compound	symmetry	functional	result
monoclinic Zr₅Ir₂	#15	DFT (r2SCAN)	imaginary part of the interband dielectric function at 0.5 eV 78; imaginary part of the interband dielectric function at 0.75 eV 54; imaginary part of the interband dielectric function at 1 eV 42; imaginary part of the interband dielectric function at 1.25 eV 37; imaginary part of the interband dielectric function at 1.5 eV 31; imaginary part of the interband dielectric function at 2 eV 21
HfTiPd2Cu2In2	P-4m2	DFT (r2SCAN)	imaginary part of the interband dielectric function at 3 eV 12; imaginary part of the interband dielectric function at 5 eV 11
orthorhombic LaPtAg	#51	DFT (r2SCAN)	imaginary part of the interband dielectric function at 3 eV 11; imaginary part of the interband dielectric function at 5 eV 6.9
orthorhombic La₆PdAg₅	#65	DFT (r2SCAN)	imaginary part of the interband dielectric function at 0.5 eV 42; imaginary part of the interband dielectric function at 0.75 eV 26; imaginary part of the interband dielectric function at 1 eV 20; imaginary part of the interband dielectric function at 1.25 eV 17; imaginary part of the interband dielectric function at 1.5 eV 14; imaginary part of the interband dielectric function at 2 eV 10
Li2Ni12P7	P-6	DFT (r2SCAN)	imaginary part of the interband dielectric function at 0.5 eV 73; imaginary part of the interband dielectric function at 0.75 eV 52; imaginary part of the interband dielectric function at 1 eV 41; imaginary part of the interband dielectric function at 1.25 eV 27; imaginary part of the interband dielectric function at 1.5 eV 20; imaginary part of the interband dielectric function at 2 eV 18
Y2RuIrGe2	Pmc21	DFT (r2SCAN)	imaginary part of the interband dielectric function at 0.5 eV 43; imaginary part of the interband dielectric function at 0.75 eV 29; imaginary part of the interband dielectric function at 1 eV 23; imaginary part of the interband dielectric function at 1.25 eV 24; imaginary part of the interband dielectric function at 1.5 eV 22; imaginary part of the interband dielectric function at 2 eV 15
hexagonal FrGaGe	#187	DFT (r2SCAN)	imaginary part of the interband dielectric function at 3 eV 11; imaginary part of the interband dielectric function at 5 eV 4.2
tetragonal AgIn₃	#123	DFT (r2SCAN)	imaginary part of the interband dielectric function at 0.5 eV 75; imaginary part of the interband dielectric function at 0.75 eV 101; imaginary part of the interband dielectric function at 1 eV 75; imaginary part of the interband dielectric function at 1.25 eV 43; imaginary part of the interband dielectric function at 1.5 eV 33; imaginary part of the interband dielectric function at 2 eV 15
PuS	R-3m	DFT (r2SCAN)	imaginary part of the interband dielectric function at 3 eV 5.6; imaginary part of the interband dielectric function at 5 eV 4.8
monoclinic Ca₃AgZn₃	#12	DFT (r2SCAN)	imaginary part of the interband dielectric function at 3 eV 3.5; imaginary part of the interband dielectric function at 5 eV 3.3
hexagonal Ti₃V₂Si₃	#193	DFT (r2SCAN)	imaginary part of the interband dielectric function at 0.5 eV 48; imaginary part of the interband dielectric function at 0.75 eV 36; imaginary part of the interband dielectric function at 1 eV 36; imaginary part of the interband dielectric function at 1.25 eV 35; imaginary part of the interband dielectric function at 1.5 eV 32; imaginary part of the interband dielectric function at 2 eV 23
orthorhombic Pt₅Cu₆Ag	#65	DFT (r2SCAN)	imaginary part of the interband dielectric function at 3 eV 12; imaginary part of the interband dielectric function at 5 eV 5.3
monoclinic Pd₈Pt₂Ga	#12	DFT (r2SCAN)	imaginary part of the interband dielectric function at 0.5 eV 156; imaginary part of the interband dielectric function at 0.75 eV 89; imaginary part of the interband dielectric function at 1 eV 57; imaginary part of the interband dielectric function at 1.25 eV 41; imaginary part of the interband dielectric function at 1.5 eV 30; imaginary part of the interband dielectric function at 2 eV 19
tetragonal La₂CuCdAs₂O₂	#115	DFT (r2SCAN)	imaginary part of the interband dielectric function at 0.5 eV 14; imaginary part of the interband dielectric function at 0.75 eV 9.5; imaginary part of the interband dielectric function at 1 eV 4.4; imaginary part of the interband dielectric function at 1.25 eV 1.3; imaginary part of the interband dielectric function at 1.5 eV 1.1; imaginary part of the interband dielectric function at 2 eV 1.1
tetragonal YAgIn₂	#123	DFT (r2SCAN)	imaginary part of the interband dielectric function at 3 eV 9.2; imaginary part of the interband dielectric function at 5 eV 7.4
rhombohedral AgSn₃Se₆	#146	r2SCAN+rVV10	imaginary part of the interband dielectric function at 3 eV 8.1; imaginary part of the interband dielectric function at 5 eV 12
monoclinic Pd₃Au₂Zn₂	#12	DFT (r2SCAN)	imaginary part of the interband dielectric function at 0.5 eV 46; imaginary part of the interband dielectric function at 0.75 eV 27; imaginary part of the interband dielectric function at 1 eV 17; imaginary part of the interband dielectric function at 1.25 eV 15; imaginary part of the interband dielectric function at 1.5 eV 14; imaginary part of the interband dielectric function at 2 eV 14
monoclinic MgZr₃N	#12	DFT (r2SCAN)	imaginary part of the interband dielectric function at 3 eV 11; imaginary part of the interband dielectric function at 5 eV 6.2
tetragonal Sc₅Ni₂Te	#140	DFT (r2SCAN)	imaginary part of the interband dielectric function at 3 eV 13; imaginary part of the interband dielectric function at 5 eV 6.6
V5W4Mo	P4/mmm	DFT (r2SCAN)	imaginary part of the interband dielectric function at 0.5 eV 37; imaginary part of the interband dielectric function at 0.75 eV 27; imaginary part of the interband dielectric function at 1 eV 27; imaginary part of the interband dielectric function at 1.25 eV 24; imaginary part of the interband dielectric function at 1.5 eV 26; imaginary part of the interband dielectric function at 2 eV 25
orthorhombic Y₃Mg₂Pt₃In	#38	DFT (r2SCAN)	imaginary part of the interband dielectric function at 0.5 eV 79; imaginary part of the interband dielectric function at 0.75 eV 49; imaginary part of the interband dielectric function at 1 eV 32; imaginary part of the interband dielectric function at 1.25 eV 25; imaginary part of the interband dielectric function at 1.5 eV 17; imaginary part of the interband dielectric function at 2 eV 15
hexagonal TiCuSn	#194	DFT (r2SCAN)	imaginary part of the interband dielectric function at 0.5 eV 42; imaginary part of the interband dielectric function at 0.75 eV 42; imaginary part of the interband dielectric function at 1 eV 32; imaginary part of the interband dielectric function at 1.25 eV 25; imaginary part of the interband dielectric function at 1.5 eV 19; imaginary part of the interband dielectric function at 2 eV 14
tetragonal V₅W₄Zn	#123	DFT (r2SCAN)	imaginary part of the interband dielectric function at 0.5 eV 104; imaginary part of the interband dielectric function at 0.75 eV 73; imaginary part of the interband dielectric function at 1 eV 52; imaginary part of the interband dielectric function at 1.25 eV 40; imaginary part of the interband dielectric function at 1.5 eV 32; imaginary part of the interband dielectric function at 2 eV 23
La2Ag3Ga4Al	P-4m2	DFT (r2SCAN)	imaginary part of the interband dielectric function at 0.5 eV 72; imaginary part of the interband dielectric function at 0.75 eV 35; imaginary part of the interband dielectric function at 1 eV 24; imaginary part of the interband dielectric function at 1.25 eV 20; imaginary part of the interband dielectric function at 1.5 eV 22; imaginary part of the interband dielectric function at 2 eV 16